HISS predicts that Na2Ga2S3Se (C2) has a unit cell volume of 376.4 Å³ and a number of atoms in the cell of 16.
PBEsol gives Cr2FeGa (Immm) a unit cell volume (8 atoms) of 90.38 Å³.
r2SCAN+D4 gives 1T-hafnium diselenide (P-3m1) a unit cell volume (Z = 1) of 77.19 Å³ and a volume per atom of 25.73 Å³.
PET-OMat-S (machine-learned potential) gives YPt2Pd (P4/mmm) a unit cell volume (4 atoms) of 69.95 Å³.
PBE predicts that Li2Mg4GaAg (P4/mmm) has a unit cell volume (8 atoms) of 148.4 Å³ and a volume per atom of 18.55 Å³.
revTPSS predicts that Mo2RuNi (P4/mmm) has a unit cell volume (4 atoms) of 54.51 Å³.
r²SCAN gives FrMgSb (P4/nmm) a unit cell volume (Z = 2) of 227.8 Å³.
r²SCAN predicts that HfBeSi (P63/mmc) has a unit cell volume of 83.94 Å³ and a number of atoms in the cell of 6.
r²SCAN predicts that ScZr2Zn6 (P6/mmm) has a unit cell volume (9 atoms) of 153.4 Å³.
revTPSS predicts that Sr4Ti3VN8 (P4mm) has a unit cell volume of 229.6 Å³ and a number of atoms in the cell of 16.
r²SCAN gives Ca2La2Ru (P4/mmm) a unit cell volume of 178.4 Å³ and a number of formula units Z of 1.
HSE06+D3 gives magnesium indium selenide (I-4) a unit cell volume of 396.2 Å³ and a number of formula units Z of 2.
r²SCAN gives SrCd (Pm-3m) a unit cell volume (Z = 1) of 66.00 Å³.
r²SCAN gives La4PdCu2Si3HCl (R3m) a unit cell volume (hexagonal axes, Z = 3) of 763.6 Å³.
HISS predicts that potassium hexafluororuthenate(V) (R-3) has a unit cell volume (hexagonal axes, 24 atoms) of 546.5 Å³.
r²SCAN predicts that Nb2GeSn (P-6m2) has a unit cell volume of 207.9 Å³ and a number of formula units Z of 2.
r²SCAN gives LaTa7W2 (P4/nmm) a unit cell volume (20 atoms) of 383.8 Å³ and a volume per atom of 19.19 Å³.
vdW-DF2 gives Sb2SSeTe (P21/m) a unit cell volume of 335.7 Å³, a number of formula units Z of 2 and a volume per atom of 33.57 Å³.
r²SCAN gives Cu3MnSe4 (I-42m) a unit cell volume of 336.6 Å³ and a number of formula units Z of 2.
r²SCAN predicts that Ti4ReAl3 (I4/mmm) has a unit cell volume (16 atoms) of 250.9 Å³.
r²SCAN gives BaIr5B3 (C2) a unit cell volume (Z = 8) of 1099 Å³.
MACE-MPA-0+D3(BJ) (machine-learned potential) gives Ca2Ga2O5 (Ima2) a unit cell volume of 442.1 Å³, a number of formula units Z of 4 and a volume per atom of 12.28 Å³.
r²SCAN gives Pd4Ag3Bi (I4/mmm) a unit cell volume of 272.2 Å³ and a number of formula units Z of 2.
SevenNet-0 (machine-learned potential) predicts that ScMn2Al5 (I4/mmm) has a unit cell volume of 244.5 Å³ and a number of formula units Z of 2.
HSE06 predicts that CuAgPb2N2O2 (Pm) (remark: doubtful: it relaxed to a cell whose proportions differ from the given one's by over 8%) has a unit cell volume of 150.7 Å³, a number of formula units Z of 1 and a volume per atom of 18.84 Å³.
r2SCAN+D3(BJ) predicts that Ba2MgSbO6 (Fm-3m) has a unit cell volume of 543.7 Å³ and a number of atoms in the cell of 40.
CHGNet 0.3.0 (machine-learned potential) gives Ni5Cu3In4 (P3m1) a unit cell volume of 172.5 Å³ and a number of formula units Z of 1.
PBEsol predicts that Y2CoTiO6 (Fm-3m) has a unit cell volume of 427.1 Å³, a number of atoms in the cell of 40 and a volume per atom of 10.68 Å³.
PBEsol predicts that MgCoCuO3 (Pmn21) (remark: doubtful) has a unit cell volume of 111.7 Å³ and a number of formula units Z of 2.
r2SCANh predicts that Ti8SbSi15O47F (P1) has a unit cell volume (72 atoms) of 856.8 Å³.
HSEsol gives Pb7CdSn24Te32 (R3m) a unit cell volume (hexagonal axes) of 6048 Å³ and a number of formula units Z of 3.
SevenNet-l3i5 (machine-learned potential) predicts that Sc2In3AlN6 (Pm) has a unit cell volume (Z = 1) of 142.7 Å³.